Calculated properties

Crystal & Symmetry & Functional & Result \\
\hline
Ir$_{19}$Y$_5$Si$_{12}$ & P$\bar{6}$2m & DFT-r2SCAN & convex hull distance ΔE$_{hull}$ 0.0 meV per atom; cohesive energy per atom 6.93 eV atom⁻¹; electronic density of states at the Fermi level N(E$_F$) 0.25 per eV per atom; unrenormalized Sommerfeld coefficient γ$_0$ 21.2 mJ/(mol K²); ρ 13.19 g/cm³; formation energy with SOC -1.015 eV atom⁻¹ \\
Zn$_2$Rh$_2$Mg & C2/m & DFT-r2SCAN & convex hull distance ΔE$_{hull}$ 93 meV per atom; cohesive energy per atom 3.48 eV atom⁻¹; electronic density of states at the Fermi level N(E$_F$) 0.46 per eV per atom; unrenormalized Sommerfeld coefficient γ$_0$ 5.45 mJ/(mol K²); ρ 8.41 g/cm³ \\
Ti$_8$CN$_7$ & Fm$\bar{3}$m & DFT-r2SCAN & convex hull distance ΔE$_{hull}$ 1 meV per atom; cohesive energy per atom 6.75 eV atom⁻¹; electronic density of states at the Fermi level N(E$_F$) 0.38 per eV per atom; unrenormalized Sommerfeld coefficient γ$_0$ 14.4 mJ/(mol K²); ρ 5.36 g/cm³ \\
GaIn$_3$Ca$_4$ & P4/mmm & DFT-r2SCAN & convex hull distance ΔE$_{hull}$ 23 meV per atom; cohesive energy per atom 2.85 eV atom⁻¹; electronic density of states at the Fermi level N(E$_F$) 0.41 per eV per atom; unrenormalized Sommerfeld coefficient γ$_0$ 7.76 mJ/(mol K²); ρ 4.37 g/cm³ \\
K2CoI5 & I4mm & r2SCAN+U+rVV10 & convex hull distance ΔE$_{hull}$ 114 meV per atom; electronic density of states at the Fermi level N(E$_F$) 0.11 per eV per atom; unrenormalized Sommerfeld coefficient γ$_0$ 2.16 mJ/(mol K²); ρ 4.02 g/cm³; formation energy with SOC -0.838 eV atom⁻¹ \\
Ca2Co7P4 & Pmn21 & DFT-r2SCAN & convex hull distance ΔE$_{hull}$ 45 meV per atom; cohesive energy per atom 4.52 eV atom⁻¹; electronic density of states at the Fermi level N(E$_F$) 0.51 per eV per atom; unrenormalized Sommerfeld coefficient γ$_0$ 15.6 mJ/(mol K²); ρ 6.05 g/cm³ \\
PdAg8Au3 & P2/m & DFT-r2SCAN & convex hull distance ΔE$_{hull}$ 7 meV per atom; cohesive energy per atom 3.18 eV atom⁻¹; electronic density of states at the Fermi level N(E$_F$) 0.25 per eV per atom; unrenormalized Sommerfeld coefficient γ$_0$ 7.1 mJ/(mol K²); ρ 12.64 g/cm³; formation energy with SOC -0.072 eV atom⁻¹ \\
NbSc$_3$ & I4/mmm & DFT-r2SCAN & convex hull distance ΔE$_{hull}$ 143 meV per atom; cohesive energy per atom 4.49 eV atom⁻¹; electronic density of states at the Fermi level N(E$_F$) 0.79 per eV per atom; unrenormalized Sommerfeld coefficient γ$_0$ 7.44 mJ/(mol K²); ρ 4.26 g/cm³ \\
V2MoRu3 & P4/mmm & DFT-r2SCAN & convex hull distance ΔE$_{hull}$ 77 meV per atom; cohesive energy per atom 5.82 eV atom⁻¹; electronic density of states at the Fermi level N(E$_F$) 0.86 per eV per atom; unrenormalized Sommerfeld coefficient γ$_0$ 12.24 mJ/(mol K²); ρ 10.03 g/cm³ \\
ZnPd$_6$As & P4/mmm & DFT-r2SCAN & convex hull distance ΔE$_{hull}$ 101 meV per atom; cohesive energy per atom 3.90 eV atom⁻¹; electronic density of states at the Fermi level N(E$_F$) 0.68 per eV per atom; unrenormalized Sommerfeld coefficient γ$_0$ 12.80 mJ/(mol K²); ρ 10.94 g/cm³ \\
NiAgAu4 & P4/mmm & DFT-r2SCAN & convex hull distance ΔE$_{hull}$ 51 meV per atom; cohesive energy per atom 3.53 eV atom⁻¹; electronic density of states at the Fermi level N(E$_F$) 0.37 per eV per atom; unrenormalized Sommerfeld coefficient γ$_0$ 5.28 mJ/(mol K²); ρ 16.17 g/cm³; formation energy with SOC 0.004 eV atom⁻¹ \\
Ru$_2$NiLa$_6$Cl$_3$ & C2/m & r2SCAN+rVV10 & convex hull distance ΔE$_{hull}$ 0.0 meV per atom; cohesive energy per atom 5.16 eV atom⁻¹; electronic density of states at the Fermi level N(E$_F$) 0.36 per eV per atom; unrenormalized Sommerfeld coefficient γ$_0$ 10.1 mJ/(mol K²); ρ 6.12 g/cm³ \\